* Ba₂SrUO₆ (P2₁/c, monoclinic): r2SCAN meta-GGA frequency of the most intense Raman mode 713 cm-1, percentage share of the strongest Raman line in the spectrum's area 24, Raman scattering efficiency of the most intense mode 160 ×10⁻⁹ per cm per sr, differential Raman cross section per unit volume summed over all lines 660 ×10⁻⁹ per cm per sr, average electronic dielectric constant 3.89
* Mg₂ZnO₃ (Cmc2₁, orthorhombic): r2SCAN meta-GGA frequency of the most intense Raman mode 422 cm-1, percentage share of the strongest Raman line in the spectrum's area 16, Raman scattering efficiency of the most intense mode 6.1 ×10⁻⁹ per cm per sr, differential Raman cross section per unit volume summed over all lines 38 ×10⁻⁹ per cm per sr, average electronic dielectric constant 3.17
* Co2NbGa (Fm-3m): r2SCAN meta-GGA frequency of the most intense Raman mode 224 cm-1
* Al₇Te₁₀ (R32, rhombohedral): r2SCAN+rVV10 and r2SCAN frequency of the most intense Raman mode 144 cm-1, percentage share of the strongest Raman line in the spectrum's area 21, Raman scattering efficiency of the most intense mode 2000 ×10⁻⁹ per cm per sr, differential Raman cross section per unit volume summed over all lines 9300 ×10⁻⁹ per cm per sr, average electronic dielectric constant 6.98
* SrAl₂(PO₄)₂F₂ (P2₁2₁2₁, orthorhombic): r2SCAN meta-GGA frequency of the most intense Raman mode 1033 cm-1, percentage share of the strongest Raman line in the spectrum's area 17, Raman scattering efficiency of the most intense mode 13 ×10⁻⁹ per cm per sr, differential Raman cross section per unit volume summed over all lines 75 ×10⁻⁹ per cm per sr, average electronic dielectric constant 2.55